Cu2SnTe3(010) (Imm2)/GeAsSe(001) (Pnna) Schottky contact
functional: r2SCAN+rVV10 with HSE06 band edges
remark: this method failed a lab check: a barrier's change between two metals on one substrate
electron injection barrier: 0.674 eV
hole injection barrier: 1.60 eV

InS [R-3m]
functional: r2SCAN+rVV10
bulk modulus K: 32 GPa

Al(110) (Fm-3m)/Pb2ZrTiO6(110) (I4mm) [perovskite (100)] interface
functional: r2SCAN+rVV10
closest atomic contact across the interface: 1.78 Å
interface dipole potential: 1.19 eV

SrCr6S8 [R-3]
functional: DFT (r2SCAN)
Sr 4d projected DOS at the Fermi level (states/eV per Sr atom): 0.013
Cr 3d projected DOS at the Fermi level (states/eV per Cr atom): 0.16
S 3p projected DOS at the Fermi level (states/eV per S atom): 0.032